Computed values

lanarkite-type Pb2MoO5 by r²SCAN -> Pb RMS displacement per axis at 0 K 0.037 Å, Mo RMS displacement per axis at 0 K 0.040 Å, O RMS displacement per axis at 0 K 0.073 Å
Li8NbO6 (R-3, No. 148) by WC (remark: doubtful: a missing or small moment may come from starting with too little spin, or none) -> electronic density of states near the Fermi level (within about 0.4 eV) 0.413 states/eV per atom
MgCdHg2S4 (R3m, No. 160) by GGA-PBEsol -> V/N 25 Å^3/atom
Nb2Co2GeGa (Pmc21) by GGA-PBEsol -> formation energy from the elements -0.4 eV/atom